DFT results

According to r2SCAN+SOC, Hf₂Ti₂In₂AlGa (Pmm2) (periodic 2/2 multilayer) has an E_form of -0.36 eV atom⁻¹.